Simulation summary

| compound | space group | functional | result |
|---|---|---|---|
| Nb3Cu4 | No. 139 | DFT-PBEsol | unit cell volume 199.8 Å³; number of formula units Z 2; volume per atom 14.27 Å³ |
| baddeleyite (zirconium oxide) | - | MACE-MPA-0 (machine-learned potential) | unit cell volume 147.7 Å³; number of atoms in the cell 12 |